r²SCAN+rVV10 gives a film of Xe (110) on Lu2SiO5 (10-1) a work of separation of 0.143 J/m², a shortest distance across of 3.48 Å and an interface dipole of -0.321 eV.

r²SCAN+rVV10 predicts that a film of KAs (001) on BaZrO3 (100) has a work of separation of 0.729 J/m², a shortest distance across of 2.65 Å and an interface dipole of -0.838 eV.

r²SCAN+rVV10 gives P4/mbm Hf3Ge2(100) on Fm-3m Au(100), fit 4 a work of separation of 3.77 J/m², a shortest distance across of 2.47 Å and a contact potential of -1.58 eV.

r²SCAN+rVV10 gives a film of Mg2PN3 (100) on SrMnO3 (111) a work of separation of 1.18 J/m², a shortest distance across of 1.92 Å and an interface dipole of -0.547 eV.

r²SCAN+rVV10 gives Fm-3m Pt(110) on Pm-3m NbIr3(110), fit 3 a work of separation of 6.59 J/m², a shortest distance across of 2.73 Å and a contact potential of 1.54 eV.

r²SCAN+rVV10 gives a film of Al (111) on ZnPtF6 (01-12) (remark: this method failed a lab check: work of separation) a work of separation of 2.62 J/m².

r²SCAN+rVV10 gives a film of Be (10-10) on triclinic HfZrO4 (101) [baddeleyite (-101)] (remark: this method failed a lab check: work of separation) a work of separation of 1.42 J/m².

r²SCAN+rVV10 gives a film of Ag (111) on PdCoO2 (0001) a work of separation of 3.56 J/m², a shortest distance across of 2.79 Å and a contact potential of 0.0697 eV.